{"compound": "Rb4La3CeO8", "space_group": "R-3m", "method": "r2SCAN+U", "cell volume per atom [Å3/atom]": 19.6}
{"compound": "CeSe3Y", "space_group": "Cmcm, No. 63", "method": "HSE06 hybrid DFT", "theoretical minimum direct energy gap [eV]": 1.71}